{"compound": "V3InSb5", "space_group": "P6/mmm", "method": "r2SCAN+rVV10", "states at the Fermi level [per eV per atom]": 0.53}
{"compound": "Ti2Au3", "space_group": "P4/nmm", "method": "r2SCAN meta-GGA", "states at the Fermi level [per eV per atom]": 0.43}
{"compound": "Rh2CuZn", "space_group": "Cm", "method": "r2SCAN meta-GGA", "states at the Fermi level [per eV per atom]": 0.90}
{"compound": "Mg2Cu3Au4", "space_group": "C2/m", "method": "r2SCAN meta-GGA", "states at the Fermi level [per eV per atom]": 0.25}
{"compound": "TaW4Mo", "space_group": "P2_1/m", "method": "r2SCAN meta-GGA", "states at the Fermi level [per eV per atom]": 0.35}
{"compound": "Zr5Ru", "space_group": "P4/mmm", "method": "r2SCAN meta-GGA", "states at the Fermi level [per eV per atom]": 0.94}
{"compound": "LaScMg2", "space_group": "P4/mmm", "method": "r2SCAN meta-GGA", "states at the Fermi level [per eV per atom]": 0.97}
{"compound": "PdAgAl2", "space_group": "Fm-3m", "method": "r2SCAN meta-GGA", "states at the Fermi level [per eV per atom]": 0.20}
{"compound": "Sr4AuSn", "space_group": "C2/c", "method": "r2SCAN meta-GGA", "states at the Fermi level [per eV per atom]": 0.70}
{"compound": "SrPt4Ge2", "space_group": "P42/mnm", "method": "r2SCAN meta-GGA", "states at the Fermi level [per eV per atom]": 0.41}
{"compound": "Ag5BiSe6", "space_group": "C2/m", "method": "r2SCAN meta-GGA", "states at the Fermi level [per eV per atom]": 0.43}
{"compound": "CePu2H8", "space_group": "Immm", "method": "r2SCAN meta-GGA", "states at the Fermi level [per eV per atom]": 0.26}
{"compound": "Sc6CrRu5", "space_group": "Cmmm", "method": "r2SCAN meta-GGA", "states at the Fermi level [per eV per atom]": 0.51}
{"compound": "Co4Cu", "space_group": "I4/m", "method": "r2SCAN meta-GGA", "states at the Fermi level [per eV per atom]": 0.79}
{"compound": "Eu2RhCuIn4", "space_group": "Amm2", "method": "r2SCAN meta-GGA", "states at the Fermi level [per eV per atom]": 0.66}
{"compound": "VRu2Zn", "space_group": "Cmcm", "method": "r2SCAN meta-GGA", "states at the Fermi level [per eV per atom]": 0.69}